Calculated properties

MACE-MPA-0 (machine-learned potential) gives CaMg2Zn3 (space group P4/mmm) a unit cell volume (6 atoms) of 120.7 Å³ and a volume per atom of 20.11 Å³.
PET-OMat-S (machine-learned potential) predicts that SrZn2Au2Al2 (space group R-3m) has a unit cell volume (hexagonal axes, Z = 3) of 441.7 Å³ and a volume per atom of 21.03 Å³.
DFT-PBEsol gives body-centered tetragonal In (remark: doubtful) a unit cell volume (2 atoms) of 51.47 Å³.
DFT-r2SCAN predicts that Na3AgO2 (space group Ibam) has a unit cell volume (Z = 4) of 344.4 Å³.
DFT-PBEsol predicts that Ge5S6 (space group C2/m) has a unit cell volume (22 atoms) of 420.2 Å³.
DFT-r2SCAN gives Mg2Mn3O8 (space group P6_3mc) (remark: doubtful: the cells may differ in a second way, such as a distortion that only some of them made, so their differences needn't come from the stated change) a unit cell volume of 263.7 Å³ and a number of formula units Z of 2.
DFT-PBE predicts that Ba2Pd4PSb3 (space group P4mm) has a unit cell volume of 250.1 Å³ and a number of formula units Z of 1.
HISS predicts that Al2SnGeSe3S (space group Cm) has a unit cell volume of 384.9 Å³, a number of formula units Z of 2 and a volume per atom of 24.05 Å³.
DFT-r2SCAN gives BaGe (space group Cmcm) a unit cell volume (Z = 4) of 264.8 Å³.
MACE-MPA-0 (machine-learned potential) predicts that RhCu2Al4 (space group I4/mmm) has a unit cell volume (Z = 2) of 206.7 Å³.
DFT-PBEsol predicts that CsRbF4 (space group C2/m) has a unit cell volume of 226.0 Å³ and a number of formula units Z of 2.
DFT-PBE gives YVCoCu (space group Amm2) a unit cell volume of 138.2 Å³ and a number of formula units Z of 2.
WC gives NaGaI4 (space group I-4) a unit cell volume (12 atoms) of 529.9 Å³.
rev-vdW-DF2 gives InSe (space group C2/m) a unit cell volume (Z = 4) of 240.9 Å³.
DFT-HSE06 predicts that LaLuTiO5 (space group Pnma) has a unit cell volume of 450.9 Å³ and a number of atoms in the cell of 32.
SG4 gives Zr2N2S (space group I4/mmm) a unit cell volume of 202.1 Å³ and a number of formula units Z of 2.
rev-vdW-DF2 gives Cs4HgTeF4 (space group P3m1) a unit cell volume (Z = 3) of 879.3 Å³.
DFT-PBEsol predicts that Al6N2P3As (space group P3m1) has a unit cell volume of 206.0 Å³, a number of atoms in the cell of 12 and a volume per atom of 17.17 Å³.
DFT-PBEsol gives TlCuGa2Te4 (space group I-42m) a unit cell volume of 510.3 Å³ and a number of atoms in the cell of 16.
DFT-PBEsol gives PtNiGe (space group Amm2) a unit cell volume (Z = 6) of 244.3 Å³.
DFT-PBEsol gives Al2SbP (space group R3m) a unit cell volume (hexagonal axes) of 295.5 Å³ and a number of formula units Z of 3.
DFT-PBE gives bct Sn (space group I4/mmm) a unit cell volume of 55.48 Å³, a number of atoms in the cell of 2 and a volume per atom of 27.74 Å³.
vdW-DF-cx gives ordered In0.5Ga0.5N (space group P3m1) a unit cell volume (4 atoms) of 53.94 Å³.
DFT-PBEsol gives MgCd2ZnO4 (space group Amm2) a unit cell volume of 233.4 Å³ and a number of atoms in the cell of 16.
DFT-HSE06 gives Ca4BiBr5 (space group C2/m) a unit cell volume (Z = 2) of 697.6 Å³.
DFT-r2SCAN predicts that Ti2MoAu (space group Fm-3m) has a unit cell volume (16 atoms) of 255.8 Å³.
PET-OMat-S (machine-learned potential) gives Sc6BiSe3 (space group P2_1/m) a unit cell volume (20 atoms) of 458.4 Å³.
r2SCAN+rVV10 gives half-Heusler ScNiBi a unit cell volume (12 atoms) of 236.5 Å³ and a volume per atom of 19.71 Å³.
DFT-HSE06 predicts that Ta3Ru (space group P4/mmm) has a unit cell volume (Z = 1) of 67.06 Å³.
DFT-r2SCAN gives Na3Sn5 (space group I4/mmm) a unit cell volume (16 atoms) of 413.9 Å³.
DFT-r2SCAN gives BePb3STe3 (space group R3m) a unit cell volume (hexagonal axes) of 824.0 Å³, a number of atoms in the cell of 24 and a volume per atom of 34.33 Å³.
r2SCAN+U+rVV10 gives MnVO4 (space group C2/m) a unit cell volume (24 atoms) of 280.8 Å³.